Computed values

B20 RuSi by r²SCAN → unit cell volume 104.6 Å³, number of formula units Z 4
trigonal AlBeLaSi<sub>2</sub> in No. 156 by r²SCAN → cell volume V (Z = 1) 102.8 Å³